Computed values

crystal; space group; theory; remark; result
SnS2O6F2; No. 14; r2SCAN+rVV10; -; "highest lattice vibrational frequency 1357 cm-1; zone-center wavenumber ν_LO of the highest longitudinal mode 1357 cm-1; phonon band center 468 cm-1; Debye temperature from the mean lattice vibrational frequency 898 K; max. phononic bandgap width 245 cm-1; zero-point vibrational energy (ZPVE) 87.1 meV/atom"
AgZnPS4; No. 82; DFT-r2SCAN; -; "highest lattice vibrational frequency 562 cm-1; zone-center wavenumber ν_LO of the highest longitudinal mode 562 cm-1; phonon band center 235 cm-1; Debye temperature from the mean lattice vibrational frequency 451 K; max. phononic bandgap width 70 cm-1; zero-point vibrational energy (ZPVE) 43.7 meV/atom"
Ba2Mn(PO4)2; P21/c; r2SCAN+U; -; "highest lattice vibrational frequency 1159 cm-1; phonon band center 418 cm-1; Debye temperature from the mean lattice vibrational frequency 802 K; max. phononic bandgap width 332 cm-1; zero-point vibrational energy (ZPVE) 77.8 meV/atom; c_v at 298 K 0.442 J g⁻¹ K⁻¹"
NH4K5Zn4Sn5S17; No. 119; r2SCAN+rVV10; has imaginary modes; "highest lattice vibrational frequency 3437 cm-1; zone-center wavenumber ν_LO of the highest longitudinal mode 3437 cm-1"
BeI2; I41/acd; r2SCAN+rVV10; -; "highest lattice vibrational frequency 498 cm-1; phonon band center 196 cm-1; Debye temperature from the mean lattice vibrational frequency 375 K; max. phononic bandgap width 227 cm-1; zero-point vibrational energy (ZPVE) 36.4 meV/atom; c_v at 298 K 0.254 J g⁻¹ K⁻¹"
K2ZnO2 (potassium zinc oxide); No. 72; DFT-r2SCAN; -; "highest lattice vibrational frequency 505 cm-1; phonon band center 221 cm-1; Debye temperature from the mean lattice vibrational frequency 424 K; max. phononic bandgap width 22 cm-1; zero-point vibrational energy (ZPVE) 41.1 meV/atom; c_v at 298 K 0.632 J g⁻¹ K⁻¹"
KHoP4O12; No. 15; DFT-r2SCAN; -; "highest lattice vibrational frequency 1359 cm-1; phonon band center 510 cm-1; Debye temperature from the mean lattice vibrational frequency 978 K; max. phononic bandgap width 98 cm-1; zero-point vibrational energy (ZPVE) 94.8 meV/atom; c_v at 298 K 0.554 J g⁻¹ K⁻¹"
Sr6CdHf(BO3)6; No. 148; DFT-r2SCAN; -; "highest lattice vibrational frequency 1372 cm-1; zone-center wavenumber ν_LO of the highest longitudinal mode 1372 cm-1; phonon band center 463 cm-1; Debye temperature from the mean lattice vibrational frequency 887 K; max. phononic bandgap width 198 cm-1; zero-point vibrational energy (ZPVE) 86.0 meV/atom"